r²SCAN gives TiMnIr₆ (P4/mmm, no. 123) a n(Ti 3d) per atom summed over filled states of 2.8, a mean energy of the filled titanium 3d states measured from the Fermi level of -2.66 eV, a n(Mn 3d) per atom summed over filled states of 5.6, a mean energy of the filled manganese 3d states measured from the Fermi level of -2.86 eV, a n(Ir 5d) per atom summed over filled states of 7.9 and a mean energy of the filled iridium 5d states measured from the Fermi level of -3.42 eV.
r²SCAN gives LaPd2BiAs (P4/nmm) a n(La 5d) per atom summed over filled states of 2.0, a mean energy of the filled lanthanum 5d states measured from the Fermi level of -2.56 eV, a n(La 4f) per atom summed over filled states of 0.2, a mean energy of the filled lanthanum 4f states measured from the Fermi level of -1.78 eV, a n(Pd 4d) per atom summed over filled states of 9.3 and a mean energy of the filled palladium 4d states measured from the Fermi level of -3.40 eV.
r2SCAN+rVV10 gives C₂₁H₁₅FO₂ (P2₁, no. 4) a n(F 2p) per atom summed over filled states of 5.3 and an occupied F 2p band center relative to the valence band maximum of -5.56 eV.
r²SCAN predicts that ZrTiC (C2/m, no. 12) has a n(Zr 4d) per atom summed over filled states of 3.0, a mean energy of the filled zirconium 4d states measured from the Fermi level of -2.27 eV, a n(Ti 3d) per atom summed over filled states of 2.7, a mean energy of the filled titanium 3d states measured from the Fermi level of -2.05 eV, a n(C 2p) per atom summed over filled states of 3.3 and a mean energy of the filled carbon 2p states measured from the Fermi level of -3.49 eV.
r²SCAN predicts that Ti₁₀CoSb₅ (I422, no. 97) has a n(Ti 3d) per atom summed over filled states of 3.0, a mean energy of the filled titanium 3d states measured from the Fermi level of -1.44 eV, a n(Co 3d) per atom summed over filled states of 7.8, a mean energy of the filled cobalt 3d states measured from the Fermi level of -2.26 eV, a n(Sb 5s) per atom summed over filled states of 1.5 and a mean energy of the filled antimony 5s states measured from the Fermi level of -10.49 eV.
r²SCAN gives Hf₃Fe₂ (P4/mmm, no. 123) a n(Hf 5d) per atom summed over filled states of 3.1, a mean energy of the filled hafnium 5d states measured from the Fermi level of -2.00 eV, a n(Fe 3d) per atom summed over filled states of 6.9 and a mean energy of the filled iron 3d states measured from the Fermi level of -1.53 eV.
r²SCAN gives La₂AgZn₄Ge₃ (P4̄m2, no. 115) a n(La 5d) per atom summed over filled states of 2.4, a mean energy of the filled lanthanum 5d states measured from the Fermi level of -2.71 eV, a n(La 4f) per atom summed over filled states of 0.2, a mean energy of the filled lanthanum 4f states measured from the Fermi level of -1.89 eV, a n(Ag 4d) per atom summed over filled states of 9.8 and a mean energy of the filled silver 4d states measured from the Fermi level of -5.30 eV.
r2SCAN+U gives AlCrIrO6 (P42nm) a n(Al 3p) per atom summed over filled states of 0.6, an occupied Al 3p band center relative to the valence band maximum of -5.25 eV, a n(Cr 3d) per atom summed over filled states of 4.0, an occupied Cr 3d band center relative to the valence band maximum of -2.83 eV, a n(Ir 5d) per atom summed over filled states of 6.3 and an occupied Ir 5d band center relative to the valence band maximum of -4.21 eV.
r²SCAN predicts that Au₈Sn₂Ge (C2/m, no. 12) has a n(Ge 4s) per atom summed over filled states of 1.8, a mean energy of the filled germanium 4s states measured from the Fermi level of -8.31 eV, a n(Ge 4p) per atom summed over filled states of 2.8 and a mean energy of the filled germanium 4p states measured from the Fermi level of -3.98 eV.
r²SCAN predicts that HfTi2IrAu2Al3 (Amm2) has a n(Au 5d) per atom summed over filled states of 9.5, a mean energy of the filled gold 5d states measured from the Fermi level of -5.78 eV, a n(Al 3p) per atom summed over filled states of 2.5 and a mean energy of the filled aluminum 3p states measured from the Fermi level of -3.52 eV.
r²SCAN gives La₂Pt₅Cu₅ (Pmmm, no. 47) a n(Cu 3d) per atom summed over filled states of 9.7 and a mean energy of the filled copper 3d states measured from the Fermi level of -2.97 eV.
r²SCAN predicts that BaZnTeO5 (C2/c) has a n(Ba 5p) per atom summed over filled states of 5.9, an occupied Ba 5p band center relative to the valence band maximum of -9.88 eV, a n(Zn 3d) per atom summed over filled states of 9.9, an occupied Zn 3d band center relative to the valence band maximum of -4.36 eV, a n(Te 5s) per atom summed over filled states of 0.7 and an occupied Te 5s band center relative to the valence band maximum of -9.67 eV.
r²SCAN gives Ca3GaO (Pm-3m) a n(Ga 4s) per atom summed over filled states of 1.6, a mean energy of the filled gallium 4s states measured from the Fermi level of -5.61 eV, a n(Ga 4p) per atom summed over filled states of 3.6, a mean energy of the filled gallium 4p states measured from the Fermi level of -0.92 eV, a n(O 2p) per atom summed over filled states of 5.4 and a mean energy of the filled oxygen 2p states measured from the Fermi level of -4.71 eV.
r2SCAN+rVV10 predicts that C₁₅H₁₁BrO (P1̄, no. 2) has a n(C 2p) per atom summed over filled states of 2.8, an occupied C 2p band center relative to the valence band maximum of -4.59 eV, a n(H 1s) per atom summed over filled states of 0.7, an occupied H 1s band center relative to the valence band maximum of -5.61 eV, a n(O 2p) per atom summed over filled states of 4.6 and an occupied O 2p band center relative to the valence band maximum of -2.90 eV.
r²SCAN predicts that ScPt₂B (P6₂22, no. 180) has a n(Sc 3d) per atom summed over filled states of 1.7, a mean energy of the filled scandium 3d states measured from the Fermi level of -2.54 eV, a n(Pt 5d) per atom summed over filled states of 8.9, a mean energy of the filled platinum 5d states measured from the Fermi level of -4.06 eV, a n(B 2p) per atom summed over filled states of 2.7 and a mean energy of the filled boron 2p states measured from the Fermi level of -4.83 eV.
r²SCAN predicts that Rh₂CrSn (I4/mmm, no. 139) has a n(Sn 5p) per atom summed over filled states of 2.7 and a mean energy of the filled tin 5p states measured from the Fermi level of -4.15 eV.